Within r2SCAN meta-GGA, Nb5ZrC5 in #12 is found to have a unit-cell volume of 273.9 Å³, a number of atoms in the cell of 22 and a volume per atom of 12.45 Å³.
Within DFT (PBE), 4Hb-tantalum(IV) selenide is found to have a unit-cell volume (12 atoms) of 286.7 Å³ and a volume per atom of 23.89 Å³.
AuPd3 in #139 was studied in DFT (PBEsol), where its unit-cell volume equals 121.1 Å³ and its number of formula units Z equals 2.
CoNiGe in P63/mmc was studied in r2SCAN meta-GGA, where its unit-cell volume equals 69.78 Å³, its number of atoms in the cell equals 6 and its volume per atom equals 11.63 Å³.
SrB2PbO6 in #148 was studied in r2SCAN meta-GGA, where its unit-cell volume (hexagonal axes) equals 380.7 Å³ and its number of atoms in the cell equals 30.
InGaSe2 in P63mc was studied in PBE+D3(BJ), where its unit-cell volume (8 atoms) equals 215.3 Å³ and its volume per atom equals 26.92 Å³.
Within HISS, In2AlN2P in #44 is found to have a unit-cell volume (Z = 2) of 194.7 Å³.
L12 Pd3Y in #221 was studied in r2SCAN meta-GGA, where its unit-cell volume (4 atoms) equals 68.68 Å³.
trigonal elemental selenium in #154 was studied in PBE+D3, where its unit-cell volume (3 atoms) equals 77.19 Å³ and its volume per atom equals 25.73 Å³.
Within r2SCAN meta-GGA, GaZnKP2 in #119 is found to have a unit-cell volume (10 atoms) of 220.1 Å³.
Within HSE03, B4NAs3 in #38 is found to have a unit-cell volume of 185.7 Å³, a number of atoms in the cell of 16 and a volume per atom of 11.61 Å³.
Nb2TaCa3N6 in #12 was studied in r2SCAN meta-GGA, where its unit-cell volume (Z = 2) equals 289.9 Å³.
AuPd3Ca8 in #89 was studied in r2SCAN+D3(BJ)-ATM, where its unit-cell volume (12 atoms) equals 330.4 Å³ and its volume per atom equals 27.54 Å³.
Within PET-MAD-S 1.6 (machine-learned potential), beta-Ge3N4 in P63/m is found to have a unit-cell volume of 172.3 Å³ and a number of formula units Z of 2.
Within vdW-DF3-opt1, A15 trimolybdenum silicide in #223 is found to have a unit-cell volume (Z = 2) of 116.0 Å³.
Al4W2Ca in #139 was studied in r2SCAN meta-GGA, where its unit-cell volume equals 240.9 Å³ and its number of atoms in the cell equals 14.
Mn3SnP4O16 in #6 was studied in r2SCAN+U, where its unit-cell volume equals 287.3 Å³ and its number of atoms in the cell equals 24.
Cu2PbO2 in #15 was studied in r2SCAN+U+rVV10, where its unit-cell volume equals 293.6 Å³, its number of atoms in the cell equals 20 and its volume per atom equals 14.68 Å³.
Within HSE06 hybrid DFT, Ru7Mo in #35 is found to have a unit-cell volume (16 atoms) of 215.2 Å³ and a volume per atom of 13.45 Å³.
Zr2ScN3 in #139 was studied in r2SCAN meta-GGA, where its unit-cell volume equals 141.8 Å³ and its number of formula units Z equals 2.
Within PBE+D3(BJ), ZnCuLa in #44 is found to have a unit-cell volume (Z = 4) of 246.4 Å³.
GaCuMg2Se4 in #121 was studied in DFT (PBEsol), where its unit-cell volume (16 atoms) equals 379.7 Å³.
AuPbBi in Fddd was studied in r2SCAN meta-GGA, where its unit-cell volume (48 atoms) equals 1270 Å³ and its volume per atom equals 26.45 Å³.
Sc5SnTe5 in C2/m was studied in DFT (PBEsol), where its unit-cell volume equals 576.7 Å³, its number of formula units Z equals 2 and its volume per atom equals 26.21 Å³.